Calculated properties

MgIn2Sn2 (C2/m) was studied in r2SCAN meta-GGA, where its unit cell volume (10 atoms) equals 254.4 Å³ and its volume per atom equals 25.44 Å³.
Al<sub>2</sub>W<sub>3</sub>Si<sub>4</sub> (C2, no. 5) was studied in r2SCAN meta-GGA, where its unit cell volume (Z = 2) equals 250.0 Å³ and its volume per atom equals 13.89 Å³.
manganese(II) niobate (P4<sub>2</sub>/mnm, no. 136) was studied in DFT (PBEsol), where its unit cell volume equals 206.3 Å³, its number of formula units Z equals 2 and its volume per atom equals 11.46 Å³.
Within r2SCAN meta-GGA, Ni<sub>5</sub>Ru<sub>4</sub> (I4/mmm, no. 139) is found to have a unit cell volume (18 atoms) of 214.6 Å³.
magnesium silicon diphosphide (Cm, no. 8) was studied in r2SCAN meta-GGA, where its unit cell volume (Z = 4) equals 335.3 Å³.
Within DFT (PBEsol), CoFe<sub>2</sub>Mn (P4mm, no. 99) is found to have a unit cell volume of 43.47 Å³ and a number of formula units Z of 1.
Tb4NiSb (#124) was studied in DFT (PBE), where its unit cell volume equals 323.2 Å³ and its number of formula units Z equals 2.
Within r2SCAN meta-GGA, Sc4Nb4C3N5 (R-3m) is found to have a unit cell volume (hexagonal axes, Z = 3) of 538.1 Å³.
AgLiF<sub>2</sub> (P6<sub>3</sub>/mmc, no. 194) was studied in DFT (PBEsol), where its unit cell volume (8 atoms) equals 85.99 Å³ and its volume per atom equals 10.75 Å³.
Cs2AlH4F (P4/mmm) was studied in HSE06 hybrid DFT, where its unit cell volume equals 162.1 Å³, its number of atoms in the cell equals 8 and its volume per atom equals 20.26 Å³.
Within r2SCAN meta-GGA, Fe<sub>13</sub>Mn<sub>3</sub> (Amm2, no. 38) is found to have a unit cell volume (Z = 2) of 386.6 Å³ and a volume per atom of 12.08 Å³.
aluminium antimonide (F-43m, no. 216) was studied in DFT-LDA, where its unit cell volume equals 227.7 Å³ and its number of atoms in the cell equals 8.
SnLu<sub>2</sub>C (P6<sub>3</sub>/mmc, no. 194) was studied in r2SCAN meta-GGA, where its unit cell volume (8 atoms) equals 164.0 Å³.
CaBaCl<sub>4</sub> (C2/c, no. 15) was studied in r2SCAN+rVV10, where its unit cell volume equals 715.0 Å³, its number of formula units Z equals 4 and its volume per atom equals 29.79 Å³.
Within r2SCAN meta-GGA, Ba2NdSbO6 (R-3) is found to have a unit cell volume (hexagonal axes, Z = 3) of 474.9 Å³ and a volume per atom of 15.83 Å³.
SnZn<sub>3</sub>Cd<sub>12</sub>Se<sub>16</sub> (I-43m, no. 217) was studied in r2SCAN+rVV10, where its unit cell volume (Z = 2) equals 1768 Å³ and its volume per atom equals 27.62 Å³.
C<sub>12</sub>H<sub>8</sub>CdI<sub>2</sub>N<sub>4</sub>O (P2<sub>1</sub>, no. 4) was studied in r2SCAN+rVV10, where its unit cell volume equals 787.9 Å³ and its number of formula units Z equals 2.
Within DFT-LDA, HgCdTe<sub>2</sub> (P3m1, no. 156) is found to have a unit cell volume of 133.6 Å³ and a number of formula units Z of 1.
Within MACE-MPA-0 (machine-learned potential), PtTi<sub>3</sub>N (Pmmm, no. 47) is found to have a unit cell volume of 69.05 Å³ and a number of formula units Z of 1.
Within PBE0, tetragonal dimagnesium titanate is found to have a unit cell volume (28 atoms) of 298.8 Å³.
C<sub>14</sub>H<sub>14</sub>Br<sub>2</sub>N<sub>2</sub>OZn (P-1, no. 2) was studied in r2SCAN+D3(BJ)-ATM, where its unit cell volume (Z = 2) equals 769.9 Å³.
anatase-type stannic oxide was studied in rSCAN, where its unit cell volume (12 atoms) equals 162.3 Å³ and its volume per atom equals 13.53 Å³.
Sr9Ag2Cd4O14 (C2/m) was studied in HSE06 hybrid DFT, where its unit cell volume equals 993.5 Å³ and its number of formula units Z equals 2.
CuNi<sub>2</sub>Nb (I4/mmm, no. 139) was studied in r2SCAN meta-GGA, where its unit cell volume equals 99.28 Å³, its number of atoms in the cell equals 8 and its volume per atom equals 12.41 Å³.
Pt<sub>2</sub>CeO<sub>4</sub> (I4<sub>1</sub>/a, no. 88) was studied in r2SCAN+U, where its unit cell volume equals 356.4 Å³ and its number of formula units Z equals 4.
Th3Au (Cmcm) was studied in r2SCAN+rVV10, where its unit cell volume equals 467.7 Å³ and its number of formula units Z equals 4.
Ni3AuSn2 (P6/mmm) was studied in DFT-LDA, where its unit cell volume (6 atoms) equals 94.50 Å³.
PbP2O6 (C2/m) was studied in DFT (PBEsol), where its unit cell volume equals 268.2 Å³ and its number of formula units Z equals 2.
GdPt2 (Fd-3m) was studied in r2SCANh, where its unit cell volume (Z = 8) equals 450.2 Å³.
Within PET-OMat-S (machine-learned potential), V<sub>2</sub>NbGe<sub>6</sub> (C222, no. 21) is found to have a unit cell volume (Z = 2) of 278.3 Å³.
CsPt2Au (R-3m) was studied in r2SCAN meta-GGA, where its unit cell volume (hexagonal axes) equals 349.0 Å³, its number of atoms in the cell equals 12 and its volume per atom equals 29.08 Å³.
Y<sub>6</sub>SbAs<sub>3</sub>Se<sub>2</sub> (C2, no. 5) was studied in DFT (PBEsol), where its unit cell volume equals 584.2 Å³ and its number of formula units Z equals 2.